Task: estimate the r²SCAN+rVV10 result for tetragonal Yb3Cu2O4Br2 [I4/mmm].
Answer: free-carrier plasma frequency 2.13 eV, rms Fermi velocity ⟨v_F²⟩^(1/2) 1.27 ×10⁵ m/s, product of electrical resistivity ρ and carrier mean free path λ 32.9 ×10⁻¹⁶ Ω m², minimum plasma energy ħω_p 0.07 eV, Drude plasma energy (maximum over directions) 2.61 eV and product of resistivity and electron mean free path along the most favourable axis 22.0 ×10⁻¹⁶ Ω m²

Task: estimate the DFT-r2SCAN result for BaFeZnGa2 [P4/mmm].
Answer: free-carrier plasma frequency 1.57 eV, rms Fermi velocity ⟨v_F²⟩^(1/2) 4.06 ×10⁵ m/s, product of electrical resistivity ρ and carrier mean free path λ 86.1 ×10⁻¹⁶ Ω m², minimum plasma energy ħω_p 1.34 eV, Drude plasma energy (maximum over directions) 1.68 eV and product of resistivity and electron mean free path along the most favourable axis 76.8 ×10⁻¹⁶ Ω m²

Task: estimate the DFT-r2SCAN result for orthorhombic Zr2Rh3Ga9 [Cmcm].
Answer: free-carrier plasma frequency 1.42 eV, rms Fermi velocity ⟨v_F²⟩^(1/2) 2.55 ×10⁵ m/s, product of electrical resistivity ρ and carrier mean free path λ 76.0 ×10⁻¹⁶ Ω m², minimum plasma energy ħω_p 1.19 eV, Drude plasma energy (maximum over directions) 1.66 eV and product of resistivity and electron mean free path along the most favourable axis 57.1 ×10⁻¹⁶ Ω m²

Q: What does DFT-r2SCAN give for tetragonal YSc3Mg4 [P4/mmm]?
A: The free-carrier plasma frequency is 3.60 eV, the rms Fermi velocity ⟨v_F²⟩^(1/2) is 3.68 ×10⁵ m/s, the product of electrical resistivity ρ and carrier mean free path λ is 15.3 ×10⁻¹⁶ Ω m², the minimum plasma energy ħω_p is 3.59 eV, the Drude plasma energy (maximum over directions) is 3.63 eV and the product of resistivity and electron mean free path along the most favourable axis is 15.2 ×10⁻¹⁶ Ω m².

Task: estimate the DFT-r2SCAN result for tetragonal ZrPt9Al2 [P4/mmm].
Answer: free-carrier plasma frequency 3.47 eV, rms Fermi velocity ⟨v_F²⟩^(1/2) 3.56 ×10⁵ m/s, product of electrical resistivity ρ and carrier mean free path λ 16.2 ×10⁻¹⁶ Ω m², minimum plasma energy ħω_p 3.25 eV, Drude plasma energy (maximum over directions) 3.58 eV and product of resistivity and electron mean free path along the most favourable axis 15.1 ×10⁻¹⁶ Ω m²

Q: What does DFT-r2SCAN give for orthorhombic Zr5CuAl2 [Pbam]?
A: The free-carrier plasma frequency is 2.16 eV, the rms Fermi velocity ⟨v_F²⟩^(1/2) is 2.03 ×10⁵ m/s, the product of electrical resistivity ρ and carrier mean free path λ is 23.0 ×10⁻¹⁶ Ω m², the minimum plasma energy ħω_p is 1.86 eV, the Drude plasma energy (maximum over directions) is 2.42 eV and the product of resistivity and electron mean free path along the most favourable axis is 19.0 ×10⁻¹⁶ Ω m².

Task: estimate the DFT-r2SCAN result for hexagonal LaPd4Cu [P-6m2].
Answer: free-carrier plasma frequency 3.73 eV, rms Fermi velocity ⟨v_F²⟩^(1/2) 4.74 ×10⁵ m/s, product of electrical resistivity ρ and carrier mean free path λ 17.9 ×10⁻¹⁶ Ω m², minimum plasma energy ħω_p 3.59 eV, Drude plasma energy (maximum over directions) 4.00 eV and product of resistivity and electron mean free path along the most favourable axis 17.1 ×10⁻¹⁶ Ω m²

Task: estimate the DFT-r2SCAN result for hexagonal HoAgPb [P63mc].
Answer: free-carrier plasma frequency 1.98 eV, rms Fermi velocity ⟨v_F²⟩^(1/2) 5.44 ×10⁵ m/s, product of electrical resistivity ρ and carrier mean free path λ 74.7 ×10⁻¹⁶ Ω m², minimum plasma energy ħω_p 1.39 eV, Drude plasma energy (maximum over directions) 2.22 eV and product of resistivity and electron mean free path along the most favourable axis 61.7 ×10⁻¹⁶ Ω m²